Computed values

Q: What does r²SCAN give for CaBe2Ge2-type Ni<sub>2</sub>LaAs<sub>2</sub>?
A: The real part of the dielectric function at 633 nm is 2.9 and the ε<sub>2</sub> at 633 nm is 14.

Task: estimate the r²SCAN result for Sc2BiS [R-3m].
Answer: real part of the dielectric function at 633 nm 5.2 and ε<sub>2</sub> at 633 nm 17

Task: estimate the r2SCAN+U+rVV10 result for K3Cu2Br7 [I4/mmm].
Answer: real part of the dielectric function at 633 nm 0.43 and ε<sub>2</sub> at 633 nm 1.1

Task: estimate the r²SCAN result for cubic SnNiCoTi [F-43m, no. 216].
Answer: real part of the dielectric function at 633 nm 9.0 and ε<sub>2</sub> at 633 nm 12

Task: estimate the r²SCAN result for tetragonal InPt<sub>2</sub>Sr<sub>5</sub> [I4/mcm, no. 140].
Answer: real part of the dielectric function at 633 nm -1.9 and ε<sub>2</sub> at 633 nm 14

Task: estimate the r²SCAN result for rhombohedral Zr<sub>6</sub>SbN [R-3, no. 148].
Answer: real part of the dielectric function at 633 nm 3.1 and ε<sub>2</sub> at 633 nm 20

Task: estimate the r²SCAN result for NiPt3B2 [Pm].
Answer: real part of the dielectric function at 633 nm 4.5 and ε<sub>2</sub> at 633 nm 15

Task: estimate the r²SCAN result for monoclinic AlNi<sub>4</sub>Si [C2/m, no. 12].
Answer: real part of the dielectric function at 633 nm -5.3 and ε<sub>2</sub> at 633 nm 11

Task: estimate the r²SCAN result for Mg3In3Sn [P63/m].
Answer: real part of the dielectric function at 633 nm -41 and ε<sub>2</sub> at 633 nm 16

Task: estimate the r²SCAN result for tetragonal GaPt<sub>9</sub>Sc<sub>2</sub> [P4/mmm, no. 123].
Answer: real part of the dielectric function at 633 nm 19 and ε<sub>2</sub> at 633 nm 30

Task: estimate the r²SCAN result for rhombohedral InAu<sub>4</sub>AgMg<sub>2</sub> [R-3m, no. 166].
Answer: real part of the dielectric function at 633 nm -25 and ε<sub>2</sub> at 633 nm 22

Task: estimate the r²SCAN result for LiVS2 [P-3m1].
Answer: real part of the dielectric function at 633 nm 7.8 and ε<sub>2</sub> at 633 nm 2.6

Task: estimate the r²SCAN result for Y2ScAuC [P4/mmm].
Answer: real part of the dielectric function at 633 nm 1.4 and ε<sub>2</sub> at 633 nm 13

Q: What does r²SCAN give for tetragonal Ni<sub>12</sub>VGe<sub>3</sub> [P4/mmm, no. 123]?
A: The real part of the dielectric function at 633 nm is -14 and the ε<sub>2</sub> at 633 nm is 31.

Q: What does r²SCAN give for tetragonal RuCoCaC<sub>2</sub> [I-4m2, no. 119]?
A: The real part of the dielectric function at 633 nm is 3.6 and the ε<sub>2</sub> at 633 nm is 13.

Q: What does r²SCAN give for orthorhombic Ag<sub>6</sub>Mg<sub>6</sub>Y [Immm, no. 71]?
A: The real part of the dielectric function at 633 nm is -15 and the ε<sub>2</sub> at 633 nm is 7.4.

Task: estimate the r²SCAN result for LaNiSi3 [Cmmm].
Answer: real part of the dielectric function at 633 nm 2.4 and ε<sub>2</sub> at 633 nm 21

Q: What does r2SCAN+rVV10 give for orthorhombic NaKAsSe<sub>3</sub> [Cmcm, no. 63]?
A: The real part of the dielectric function at 633 nm is 4.6 and the ε<sub>2</sub> at 633 nm is 1.2.

Task: estimate the r²SCAN result for Ta2VC2 [C2/m].
Answer: real part of the dielectric function at 633 nm 3.2 and ε<sub>2</sub> at 633 nm 18

Task: estimate the r²SCAN result for YMgRh4In2 [P4/mmm].
Answer: real part of the dielectric function at 633 nm -2.8 and ε<sub>2</sub> at 633 nm 19

Q: What does r²SCAN give for tetragonal AlRu<sub>4</sub>Nb<sub>3</sub> [P4/mmm, no. 123]?
A: The real part of the dielectric function at 633 nm is 13 and the ε<sub>2</sub> at 633 nm is 28.

Task: estimate the r²SCAN result for hexagonal AlTa<sub>2</sub>Hf<sub>2</sub>C<sub>3</sub> [P6<sub>3</sub>/mmc, no. 194].
Answer: real part of the dielectric function at 633 nm 3.7 and ε<sub>2</sub> at 633 nm 24

Task: estimate the r²SCAN result for triclinic Pt<sub>4</sub>Rh<sub>4</sub>Mo [P1, no. 1].
Answer: real part of the dielectric function at 633 nm -28 and ε<sub>2</sub> at 633 nm 40

Task: estimate the r²SCAN result for hexagonal Al<sub>2</sub>Ca [P6<sub>3</sub>/mmc, no. 194].
Answer: real part of the dielectric function at 633 nm -7.2 and ε<sub>2</sub> at 633 nm 33